Computed values

HSE06 + SOC gives n-type conduction in CaSrBaSeO₆ in F4̄3m a maximum power factor per unit relaxation time (PF/τ) for Seebeck magnitudes ≥ 100 μV/K at 300 K of 2.9 ×10¹⁰ W/(m K² s) and a maximum power factor per unit relaxation time (PF/τ) for Seebeck magnitudes ≥ 100 μV/K at 600 K of 8.0 ×10¹⁰ W/(m K² s).

LDA gives Y2BiO2 in I4/mmm (+3.6% uniaxial strain along [100]) a volume of 19.2 Å^3/atom.

r2SCAN predicts that Bi₂Pd₅Ca in I4/mmm has an unsigned quadrupole coupling constant (QCC) of Bi of 319 MHz and a highest ν_NQR(Bi) of 53.1 MHz.

r²SCAN+rVV10 gives I4/m Ti5Se4(110) on Immm Ti3B4(001) an ideal work of separation of 2.10 J/m^2, a shortest interatomic distance across the interface of 2.44 Å and a work function of Ti₅Se₄ minus that of Ti₃B₄ of -0.26 eV.

r2SCAN gives GaAu₆Ge in P1̄ an average interband ε₂ between 800 and 2500 nm of 44.

r2SCAN predicts that uranyl metavanadate in Pnma has a shortest V–O distance of 1.65 Å and a shortest U–O distance of 1.76 Å.

r2SCAN predicts that Ga₄Cu₄Mg₃ in Immm has a L* value of 88, a CIELAB a* of 1, a CIE b* of 3 and a C* of 3.

r2SCAN gives Ru-99 Moessbauer spectrometry of Ru₆CoV₅ in Cmmm a mean IS (vs. metallic Ru) of 0.04 mm/s.

r²SCAN+rVV10 predicts that Al₃Sc(111) on top of YF₃(001) (β-YF3 structure) has an interfacial distance of 2.16 Å.

r2SCAN predicts that Cr3PtB3 in Cmcm has a largest on-site spin moment (sphere-integrated) of 2.41 μ_B and a total energy of the lowest non-AM ordering minus that of the lowest AM ordering of -119 meV per magnetic atom.

GW (G0W0 from HSE06) predicts that KHf₂P₃O₁₂ in R3̄c (start: HSE06) has a calculated bandgap energy of 8.94 eV.

r2SCAN gives Zn₃SeTe₂ in Pmm2 a mh* (harmonic average over directions) of 0.273 m_e.

r2SCAN gives HgBaF₆ in R3̄m an abs(m_spin) on Hg (SOC) of 0.55 μ_B and an abs(m_spin) on F (SOC) of 0.21 μ_B.

r²SCAN+U+rVV10 predicts that Ni₂Te₃O₈ in C2/c has an incompressibility of 62 GPa.

r²SCAN+rVV10 gives Ba₃SeS₂ in Immm (temperature: 600 K) a phonon thermal conductivity (κph) of 2.5 W/m-K, an isotopically pure lattice thermal conductivity of 2.5 W/m-K, a lattice thermal conductivity κL for 100 nm grains of 1.7 W/m-K, a lattice contribution to the thermal diffusivity of 2.1 mm²/s, an isochoric heat capacity per unit volume of 1.22 MJ/(m³ K) and an anharmonic phonon line width in % of frequency (heat-capacity-weighted average) of 5.0.

r2SCAN predicts that CaN2 in I4/mmm has a calcium phonon band centre of 190 1/cm and a nitrogen phonon band centre of 459 1/cm.

r²SCAN + SOC gives Hg₂MgTe₃ in Cc (remark: The undoped crystal's own electrons and holes change the coefficient by 10 μV/K or more up to 10¹⁸ per cm³ at 600 K and up to 10¹⁹ at 900 K, and the second set's often at heavier doping and lower temperature too. Those values, of which some even have their sign reversed, hang on the gap, and on giving electrons and holes the same relaxation time. r2SCAN usually makes a gap too narrow. HSE06 gives these bands a gap of 0.77 eV) an intrinsic σ/τ at 300 K of 0.00016 ×10¹⁸ per Ω m s, an intrinsic σ/τ at 600 K of 0.037 ×10¹⁸ per Ω m s and an intrinsic σ/τ at 900 K of 0.28 ×10¹⁸ per Ω m s.

LAK predicts that Ba4As in Pm-3m has a density of electronic states g(E) within roughly 0.2 eV on either side of the Fermi level of 0.889 states/eV per atom.

LDA predicts that AlCuNi in Cmcm ((010) in-plane biaxial strain of +2.4%) (remark: without LO-TO splitting) has a maximum zone-center phonon frequency (no LO-TO splitting) of 359 1/cm.

r²SCAN with HSE06 band edges predicts that the O vacancy (V(O)) in LuRbO₂ in R3̄m (remark: further charges may be stable) has a zero-phonon line for electron capture in charge state +2 of 2.52 eV, a structural relaxation energy after a defect of charge +2 captures an electron of 0.81 eV, an average vibrational quantum for electron capture by a centre of charge +2 of 44 meV, a S (Huang–Rhys, lower bound) for e⁻ capture at q = +2 of 18.3, a classical electron capture barrier for charge state +2 of 0.91 eV and a luminescence peak if a centre of charge +2 captures an electron radiatively of 1.71 eV.

PET-OMat-S (machine-learned potential) gives TlGeSbI₆ in P312 an elastic modulus C44 of 5.39 GPa, a ν (Hill average) of 0.309, a longitudinal wave speed cL in a polycrystal of 1.988 km/s, an aggregate shear-wave velocity VS of 1.044 km/s and an elastic Debye temperature θD of 97.39 K.

PET-OMAD-S (machine-learned potential) predicts that Ga2Al4AsBi5 in P3m1 (remark: without LO-TO splitting) has a maximum zone-center phonon frequency (no LO-TO splitting) of 326 1/cm.

r²SCAN+rVV10 gives phosphorus(V) bromide in P4/nmm a theoretical density of 3.52 g/cm³, a signed distance to the hull of all other phases (positive above) of 16 meV per atom and a cohesive energy of the solid of 2.16 eV atom⁻¹. Experiment gives PBr5 (orthorhombic, Pbcm) a density of 3.46 g/cm³ (293 K).

PBE0 gives La on Hf's site next to Y on Hf's site in HfO2 in Pca21 an E_bind (La(Hf)× + Y(Hf)× ⇌ (La(Hf)-Y(Hf))×, positive if bound) of 0.75 eV and an E_bind (La(Hf)′ + Y(Hf)′ ⇌ (La(Hf)-Y(Hf))′′, positive if bound) of -0.12 eV.